DFT results

When ZrNb2C3 in Immm is calculated with DFT (r2SCAN), the ρ(300 K) for 8 nm × 8 nm wire (r2SCAN, SOC-corrected where applicable) is 31.9 μΩ-cm, the Drude momentum relaxation time of electrons at 300 K in r2SCAN, with any spin-orbit coupling correction included is 5.3 fs, the phonon contribution to the resistivity at 77 K from Ziman's formula with the r2SCAN functional and any spin-orbit coupling (SOC) correction is 2.79 μΩ-cm, the bare plasma frequency from the r2SCAN functional, after any correction for spin-orbit effects is 6.11 eV, the temperature coefficient of the phonon-limited resistivity at 300 K (r2SCAN, with any spin-orbit correction) is 0.424 % per K and the ρ_max/ρ_min over directions (r2SCAN, SOC-corrected where applicable) is 1.21. We ran DFT (r2SCAN) on Ni5ZnAl3Ge in R3m (spin-orbit: if heavy) and found that its ρ(300 K) for 8 nm × 8 nm wire (r2SCAN, SOC-corrected where applicable) is 18.8 μΩ-cm. We ran DFT (r2SCAN) on MgZrH4 in P4/mmm and found that its ρ(300 K) for 8 nm × 8 nm wire (r2SCAN, SOC-corrected where applicable) is 30.0 μΩ-cm, its Drude momentum relaxation time of electrons at 300 K in r2SCAN, with any spin-orbit coupling correction included is 15.1 fs, its phonon contribution to the resistivity at 77 K from Ziman's formula with the r2SCAN functional and any spin-orbit coupling (SOC) correction is 3.23 μΩ-cm, its bare plasma frequency from the r2SCAN functional, after any correction for spin-orbit effects is 3.62 eV, its temperature coefficient of the phonon-limited resistivity at 300 K (r2SCAN, with any spin-orbit correction) is 0.429 % per K and its resistivity anisotropy ρ_max/ρ_min is 1.64. We ran DFT (r2SCAN) on Y4ZrRu2N in C2/c (spin-orbit: if heavy) and found that its ρ(300 K) for 8 nm × 8 nm wire (r2SCAN, SOC-corrected where applicable) is 98.4 μΩ-cm. We ran DFT (r2SCAN) on Sc4GaO in Cmcm and found that its ρ(300 K) for 8 nm × 8 nm wire (r2SCAN, SOC-corrected where applicable) is 103.6 μΩ-cm, its Drude transport lifetime τtr at T = 300 K is 8.9 fs, its phonon contribution to the resistivity at 77 K from Ziman's formula with the r2SCAN functional and any spin-orbit coupling (SOC) correction is 16.55 μΩ-cm, its intraband plasma energy at the r2SCAN level is 2.36 eV, its temperature coefficient of the phonon-limited resistivity at 300 K (r2SCAN, with any spin-orbit correction) is 0.368 % per K and its ρ_max/ρ_min over directions (r2SCAN, SOC-corrected where applicable) is 1.85.